La4O4(PO4)Cl (Pmn21) / r2SCAN + spin-orbit coupling / electronic band gap at the r2SCAN+SOC level 4.92 eV
Pd(SO4)2·2H2O (P21/c) / r2SCAN + spin-orbit coupling / electronic band gap at the r2SCAN+SOC level 1.93 eV
hafnium germanate (#141) / r2SCAN + spin-orbit coupling / electronic band gap at the r2SCAN+SOC level 5.06 eV
Re<sub>4</sub>Ge<sub>7</sub> (#116) / r2SCAN + spin-orbit coupling / electronic band gap at the r2SCAN+SOC level 0.82 eV
C<sub>6</sub>H<sub>3</sub>ClF<sub>3</sub>NO (#14) / r2SCAN + spin-orbit coupling / electronic band gap at the r2SCAN+SOC level 3.25 eV
Rb3In3SnO8 (R-3m) / r2SCAN + spin-orbit coupling / electronic band gap at the r2SCAN+SOC level 2.80 eV
indium monosulfide (#58) / r2SCAN + spin-orbit coupling / electronic band gap at the r2SCAN+SOC level 1.79 eV [measured: band gap 1.9 eV (orthorhombic)]
NH<sub>4</sub>I (#129) / r2SCAN + spin-orbit coupling / electronic band gap at the r2SCAN+SOC level 4.10 eV
MgMn<sub>2</sub>O<sub>8</sub> (#164) / r2SCAN + spin-orbit coupling / electronic band gap at the r2SCAN+SOC level 1.76 eV
CsNaHgSe (P4/nmm) / r2SCAN + spin-orbit coupling / electronic band gap at the r2SCAN+SOC level 0.00 eV